First-principles data

## ordered Nb₀.₇₅Ta₀.₂₅Mo [P4/mmm]
PBEsol+DMFT results
Sommerfeld coefficient γ: 2.884 mJ/(mol K²)

## TiZrGe [P4/nmm]
PBEsol+DMFT results
Sommerfeld coefficient γ: 7.527 mJ/(mol K²)

## GaMn₂Ta [P4/mmm], (001) plane strained biaxially by +3.6%, remaining dimensions unchanged
PBEsol+DMFT results
Sommerfeld coefficient γ: 47.88 mJ/(mol K²)

## (001) CoZrGe surface [P4/nmm], 6.4 Å thick
PBEsol+DMFT results
Sommerfeld coefficient γ: 11.502 mJ/(mol K²)

## IrCoMo₆ [Pm-3]
PBEsol+DMFT results
Sommerfeld coefficient γ: 38.592 mJ/(mol K²)

## (110) AlNiP surface [F-43m], 7.7 Å thick
PBEsol+DMFT results
Sommerfeld coefficient γ: 1.743 mJ/(mol K²)

## TiCoCuAl [F-43m]
PBEsol+DMFT results
Sommerfeld coefficient γ: 11.152 mJ/(mol K²)

## RuTi₃ [Fm-3m], under 5 GPa pressure
PBEsol+DMFT results
Sommerfeld coefficient γ: 22.752 mJ/(mol K²)